[r2SCAN+U+rVV10] orthorhombic CoMnO₄ (space group #26), at a temperature of 300 K: κ_ph ∥ a = 180 W m-1 K-1, LTC along the b-axis = 160 W m-1 K-1, LTC along the c-axis = 4.7 W m-1 K-1
[a dielectric-dependent hybrid with spin–orbit coupling] NaTaO3/Na0.5Ag0.5NbO3 on SrTiO3(001) (remark: this method failed a lab check: barrier for electrons): conduction-band offset (Na₀.₅Ag₀.₅NbO₃ minus NaTaO₃) = -0.937 eV